Computed values

With r2SCAN, we obtain for Sc17CO6N10 in No. 12 a G of 156 GPa and a tensile modulus of 373 GPa.

With r2SCAN, we obtain for MgTaPtAu in P4/mmm (2 + 2 superlattice) an atomic volume of 16.6 Å³/atom.